DFT results

## ZnTiWO<sub>6</sub> (No. 4)
DFT (r2SCAN) results
bulk elastic modulus: 86 GPa

## Mn2HgS2Te (I-4m2)
PET-OMat-S (machine-learned potential) results
remark: not the ground state
min. optical phonon freq. at Γ (imag. as negative): 31.69 1/cm